formula & space group & theory & result \\
\hline
Sc2SiS & Cmcm, no. 63 & r²SCAN & volume of the unit cell 286.6 Å³; number of atoms in the cell 16; volume per atom 17.91 Å³ \\
BiCuCs2 & Cmcm, no. 63 & r²SCAN & volume of the unit cell (16 atoms) 681.1 Å³ \\